Computed values

| compound | symmetry | case | theory | remark | longitudinal speed of sound in a polycrystal [km/s] | transverse speed of sound in a polycrystal [km/s] | elastic Debye temperature [K] |
|---|---|---|---|---|---|---|---|
| Ir2EuBaGe6 | Amm2 | - | DFT (PBEsol) | - | 4.211 | 2.299 | 281.2 |
| Ag7Co | Fm-3m | with the lattice vectors of CoPd7 | DFT (r2SCAN) | doubtful | 5.082 | 2.329 | 319.5 |
| MgPtSn | F-43m | - | MACE-MPA-0 (machine-learned potential) | - | 3.621 | 1.775 | 213.5 |
| GaZn3N4 | P-43m | - | hybrid DFT (HSE06) | - | 5.869 | 2.520 | 372.5 |
| SnSr3Se | Pm-3m | - | PET-MAD-S 1.6 (machine-learned potential) | - | 4.056 | 2.294 | 223.8 |
| Ni2Ir5Fe2 | C2/m | - | DFT (PBEsol) | not the ground state | 5.293 | 2.946 | 417.8 |
| LiTbNiSn | F-43m | - | PET-OMat-S (machine-learned potential) | - | 4.369 | 2.590 | 328.0 |
| ordered Mo2Si0.25Ge0.75 | P422 | - | DFT (PBEsol) | - | 6.210 | 3.140 | 426.5 |
| Sn5SiGe8 | Cm | - | MACE-MPA-0 (machine-learned potential) | - | 3.920 | 2.011 | 223.9 |
| GaFe2Ti | Fm-3m | - | DFT (PBEsol) | doubtful: the cell is unstable against strain in DFT | 6.698 | 3.724 | 541.0 |
| ordered Hf0.5Zr0.5O | P321 | - | DFT (PBEsol) | - | 6.250 | 3.591 | 512.7 |
| AlZrSr2O6 | Fm-3m | - | PET-OMAD-S (machine-learned potential) | - | 7.018 | 3.811 | 547.7 |
| InPtTiLi | F-43m | - | PET-OMat-S (machine-learned potential) | - | 4.558 | 2.433 | 320.0 |
| Ti2WMoSi2Ge6 | C2 | - | DFT (PBEsol) | - | 5.928 | 3.436 | 462.8 |
| MgSr3O | Pm-3m | - | SevenNet-l3i5 (machine-learned potential) | - | 4.094 | 2.316 | 243.9 |